DFT results

Mg2CdZnSe3S (Amm2)
functional: AM05
cell volume: 401.1 Å³
number of formula units Z: 2

In3CuSi2 (P-1, No. 2)
functional: DFT-r2SCAN
unit-cell volume: 1567 Å³
number of formula units Z: 12
volume per atom: 21.76 Å³

AlAuAg2Sc4 (R-3m, No. 166)
functional: HSEsol+SOC
unit-cell volume (hexagonal axes, Z = 3): 462.3 Å³

SnIn2ZnP4 (I-42m, No. 121)
functional: MACE-MPA-0 (machine-learned potential)
unit-cell volume: 400.7 Å³
number of formula units Z: 2
volume per atom: 25.04 Å³

Pd5MnLi4 (P4/mmm, No. 123)
functional: DFT-PBEsol
remark: not the ground state
volume of the conventional unit cell (10 atoms): 130.6 Å³
volume per atom: 13.06 Å³

rocksalt ZnS (Fm-3m, No. 225)
functional: DFT-r2SCAN
unit cell volume (8 atoms): 129.8 Å³

LiCu3 (R-3m)
functional: HISS
volume of the unit cell (hexagonal axes, 12 atoms): 146.4 Å³

VTi3Te8 (R-3m, No. 166)
functional: r2SCAN+rVV10
volume of the unit cell (hexagonal axes, Z = 3): 1004 Å³

Ba2PI (R-3m)
functional: PET-OMAD-S (machine-learned potential)
volume of the conventional unit cell (hexagonal axes, 12 atoms): 468.1 Å³

PdPt8 (I4/mmm, No. 139)
functional: DFT-PBEsol
conventional cell volume: 269.4 Å³
number of atoms in the cell: 18

Cs2Fe2HfO11P2 (R3, No. 146)
functional: DFT-HSE06
unit cell volume (hexagonal axes, Z = 3): 934.7 Å³

Cu2BaF6 (I422, No. 97)
functional: DFT-HSE06
volume of the unit cell: 269.8 Å³
number of formula units Z: 2
volume per atom: 14.99 Å³

MoO5S (P4/n, No. 85)
functional: r2SCAN+U
volume of the conventional unit cell (Z = 4): 323.7 Å³

RuTlO3 (R-3, No. 148)
functional: DFT-HSE06
cell volume (hexagonal axes): 588.0 Å³
number of atoms in the cell: 30
volume per atom: 19.60 Å³

cubic K2ReBr6 (Fm-3m)
functional: DFT-PBE
remark: not the ground state
unit cell volume: 1207 Å³
number of atoms in the cell: 36

BaAl2SnO6 (P4/mmm)
functional: rigid-ion Morse (force field)
conventional cell volume: 107.5 Å³
number of formula units Z: 1

PdCaSr2 (Pnma, No. 62)
functional: DFT-r2SCAN
unit cell volume: 588.0 Å³
number of atoms in the cell: 16

CrBiCl6 (C2, No. 5)
functional: r2SCAN+U+rVV10
cell volume: 426.1 Å³
number of atoms in the cell: 16

HfK2PoO6 (Fm-3m, No. 225)
functional: SCAN
unit cell volume: 546.3 Å³
number of formula units Z: 4

GaTa3C2 (P63/mmc, No. 194)
functional: SOGGA11
unit cell volume (Z = 2): 162.9 Å³

Rb2CdSnTe4 (I-42m)
functional: DFT-PBEsol
volume of the conventional unit cell: 563.0 Å³
number of formula units Z: 2

C24H20CdN10O6 (P-1, No. 2)
functional: r2SCAN+rVV10
unit cell volume (Z = 1): 591.1 Å³

TiO2 (Pnma, No. 62)
functional: DFT-r2SCAN
unit cell volume (12 atoms): 197.2 Å³

Sn2ZrSe6 (C2/m, No. 12)
functional: DFT (LDA)
cell volume V: 443.2 Å³
number of formula units Z: 2